First-principles data

Q: What does r2SCAN+rVV10 give for Li2S(110)/CuAlSe2(110)?
A: The separation work is 1.17 J/m2, the smallest cross-interface atomic separation is 2.31 Å and the interface dipole potential is -1.52 eV.

Task: estimate the r2SCAN meta-GGA result for a Be-on-Ga substitution (site 7 of 7) in triclinic Ga7P2As3Sb2 [No. 1] (site fraction 1/14).
Answer: cell parameter a 3.987 Å, length of lattice vector b 5.734 Å, lattice parameter c 14.56 Å, avg. dopant–NN distance (4 neighbors) 2.342 Å and change in cell volume per atom -2.169 %

Task: estimate the r2SCAN meta-GGA result for tetragonal CrCu3Au12 [No. 123].
Answer: magnetic polarization J 0.20 T and degree of spin polarisation at the Fermi energy 0.0 %

Task: estimate the r2SCAN meta-GGA result for cubic NaBa2TcH6 [No. 225].
Answer: ⟨q_Bader⟩(Na) 0.82 e, ⟨q_Bader⟩(Ba) 1.35 e, ⟨q_Bader⟩(Tc) 0.23 e and ⟨q_Bader⟩(H) -0.62 e

Task: estimate the r2SCAN meta-GGA result for orthorhombic SrTi3Au5 [No. 74].
Answer: ρ 10.92 g/cc, formation energy ΔE_cp relative to the most competing phases 56 meV per atom, cohesive energy per atom 4.19 eV atom⁻¹ and density of states at the Fermi energy 0.46 per eV per atom

Task: estimate the r2SCAN meta-GGA result for orthorhombic BaSrCuGeSi2 [No. 69].
Answer: CIE 1976 lightness 71, color coordinate a* -4, b* 1 and CIELAB chroma 4

Q: What does r2SCAN+rVV10 give for Tl2Y2TiS6 [C2/m]?
A: The E above hull is 47 meV per atom, the cohesive energy per atom is 4.97 eV atom⁻¹, the ρ is 4.88 g/cc and the formation energy with SOC is -1.601 eV atom⁻¹.

Q: What does r2SCAN meta-GGA give for orthorhombic KCuZnS2 [No. 67]?
A: The splitting of the top two valence bands is 0.34 eV.

Q: What does HSE06 hybrid DFT give for trigonal Cs3H2I [No. 164]?
A: The theoretical E_g is 3.64 eV.

Task: estimate the HSE06 hybrid DFT result for tetragonal Li2Zn3S4 [No. 111].
Answer: theoretical E_g (direct) 3.54 eV

Task: estimate the PET-OMAD-S (machine-learned potential) result for tetragonal VZrInAl [No. 99].
Answer: formation energy per atom -0.16 eV atom⁻¹

Q: What does r2SCAN meta-GGA give for monoclinic MgMnMo2N4 [No. 13] (600 K)?
A: The median velocity of phonons carrying heat along the best-conducting direction is 3.1 km/s and the median lifetime of phonons carrying heat along the best-conducting direction is 2.9 ps.